DFT results

monoclinic Y2TaNbO8 (space group P2, No. 3)
functional: OFR2
unit cell volume: 145.0 Å³
number of formula units Z: 1